formula  symmetry  functional  result
La-Ni-Sn compound LaNiSn₃  Cmmm, No. 65  DFT (r2SCAN)  volume of the conventional unit cell 488.2 Å³; number of formula units Z 4; volume per atom 24.41 Å³
Mg-Mn-Ni compound MgMn₄Ni₅  Cmmm, No. 65  r2SCAN+rVV10  unit cell volume 242.4 Å³; number of formula units Z 2; volume per atom 12.12 Å³